At the MS-B86bl level, Hf3Co2Li3 (space group P-62m) shows a unit-cell volume (Z = 1) of 133.5 Å³ and a volume per atom of 16.68 Å³.
According to r²SCAN, Bi5Ru2O12 (space group C2/m, no. 12) has a unit-cell volume (Z = 2) of 547.2 Å³.
At the MACE-MPA-0+D3(BJ) (machine-learned potential) level, cesium hexachlorobismuthate(III) (Cs3BiCl6) (space group Fm-3m, no. 225) shows a unit-cell volume of 1645 Å³, a number of atoms in the cell of 40 and a volume per atom of 41.12 Å³.
According to EAM (force field), Fe7Pd (space group Im-3m) has a unit-cell volume of 192.5 Å³ and a number of atoms in the cell of 16.
At the PBE+D3(BJ) level, ZrSnTe4 (space group P2/m) shows a unit-cell volume of 183.0 Å³ and a number of atoms in the cell of 6.
At the PBEsol level, BaLaNb2O6 (space group P4/mmm, no. 123) shows a unit-cell volume of 132.9 Å³, a number of atoms in the cell of 10 and a volume per atom of 13.29 Å³.
According to r²SCAN, SrCuSeF (space group P4/nmm, no. 129) has a unit-cell volume (Z = 2) of 145.1 Å³ and a volume per atom of 18.14 Å³.
At the PBEsol level, Zn3C (space group R-3m, no. 166) shows a unit-cell volume (hexagonal axes, Z = 3) of 159.7 Å³.